Computed values

Calculations on B20 cobalt monogermanide [P2_13] with LAK yield a unit cell volume (8 atoms) of 99.59 Å³ and a volume per atom of 12.45 Å³.
Calculations on Ti3VC3N [R3m] with DFT (r2SCAN) yield a unit cell volume (hexagonal axes, Z = 3) of 231.3 Å³.
With DFT-PBEsol, we obtain for hafnium gold zinc carbide (Hf4AuZnC2) [P-6m2] a cell volume V (Z = 1) of 127.7 Å³ and a volume per atom of 15.97 Å³.
Calculations on BS [P-3m1] with r2SCAN+rVV10 yield a unit cell volume (Z = 2) of 55.42 Å³.
Calculations on CdSeCl [P2/m] with r2SCAN+rVV10 yield a unit cell volume of 162.7 Å³ and a number of formula units Z of 2.
Calculations on intermetallic TiMoPd [P4/nmm] with hybrid DFT (HSE06) yield a volume of the unit cell (Z = 2) of 92.14 Å³ and a volume per atom of 15.36 Å³.
Calculations on In4PAsSb2 [P-42m] with DFT (r2SCAN) yield a unit-cell volume of 247.9 Å³ and a number of atoms in the cell of 8.
Calculations on zinc vanadium gallium carbide (ZnV4GaC2) [P-6m2] with r2SCAN+SOC yield a cell volume V (8 atoms) of 94.50 Å³ and a volume per atom of 11.81 Å³.
With r2SCAN+rVV10, we obtain for MgAs2I8 [P-1] a volume of the conventional unit cell (Z = 1) of 405.7 Å³.
With PBE+D3(BJ), we obtain for MoWSe4 [P-6m2] a unit cell volume of 120.7 Å³ and a number of formula units Z of 1.
Calculations on cesium potassium zirconium sulfide (CsKZrS3) [C2/c] with r2SCAN+rVV10 yield a cell volume of 744.2 Å³ and a number of formula units Z of 4.
Calculations on chalcopyrite magnesium silicon phosphide [I-42d] with SevenNet-l3i5 (machine-learned potential) yield a volume of the conventional unit cell (Z = 4) of 339.5 Å³.